First-principles data

compound, space group, case, functional, calculated energy gap [eV], observed
Rb2C2O4, P21/c, -, hybrid DFT (HSE06), 6.04, -
OsRhPtNi, Pmmm, -, DFT (LDA), 0.00, -
Ta4Co3Ni, Amm2, -, hybrid DFT (HSE06), 0.00, -
Ba2PdUO6, C2/m, -, hybrid DFT (HSE06), 2.81, -
In8NP7, P-4m2, -, hybrid DFT (HSE06), 0.71, -
Gd4GaSbS9, Aea2, at the r²SCAN equilibrium geometry, HLE17, 0.73, band gap 2.41 eV (orthorhombic)
Rb2HgNp3S8, R3m, -, hybrid DFT (HSE06), 2.30, -
Sr2CoPtN, P4/mmm, -, hybrid DFT (HSE06), 0.00, -
C8H4Cl2N2, C2/c, P = 8 GPa, GLLB-SC, 2.61, -
AuScSnS3, Cmcm, -, hybrid DFT (HSE06), 1.03, -
C5H2Br2S3, P2_1/c, -, hybrid DFT (HSE06), 3.75, -
La4Al6O15, C2/c, -, hybrid DFT (HSE06), 6.13, -
BiAl2BO6, C2/c, -, hybrid DFT (HSE06), 4.67, -
Sc4CS3, I4/mmm, -, BLYP, 0.00, -
Y3Sc2Al3O12 (yttrium scandium aluminum garnet), Ia-3d, -, r2SCAN+rVV10, 4.95, "band gap 6.0 eV (garnet, 298 K)"
AgGePSe, R3m, -, hybrid DFT (HSE06), 0.00, -